First-principles data

- Ni6RuGa [Fmmm]: r2SCAN meta-GGA calculated energy band gap 0.00 eV
- Li3SbS4 [I4/mmm], at 3 GPa: HSE06 hybrid DFT calculated energy band gap 0.00 eV
- LiAgPbN2 [P-4m2]: HSE06 hybrid DFT calculated energy band gap 0.00 eV
- FrBiPo2 [R-3m]: r2SCAN+rVV10 calculated energy band gap 0.68 eV
- CsNdO2 [R-3m], pressurized to 2 GPa: r2SCAN+SOC calculated energy band gap 1.08 eV
- NaAu3O4 [P2_1/c]: r2SCANh calculated energy band gap 1.14 eV
- potassium hexafluoronickelate(IV) [Fm-3m]: HSE06 hybrid DFT calculated energy band gap 4.59 eV
- ScPd2AuZn2 [P-3m1]: r2SCAN meta-GGA calculated energy band gap 0.00 eV